DFT results

Nb2S in C2/m, no. 12, N-on-S substitution (NS) (site 1 of 2), site fraction 1/12
functional: r2SCAN meta-GGA
density of states within about 0.4 eV of the Fermi level: 0.536 states/eV per atom

Ni16V2Ta4Ge7 in I4/mmm, no. 139
functional: r2SCAN meta-GGA
magnetic moment: 0.00 μB per atom

BeMgTe2 in Pna21, no. 33
functional: r2SCAN meta-GGA
density: 4.31 g/cm³
energy above competing phases: 37 meV/atom
cohesive energy: 3.24 eV/atom

V2B in I4/mcm, no. 140, pressure: 20 GPa
functional: DFT-LDA
volume: 9.4 Å³ per atom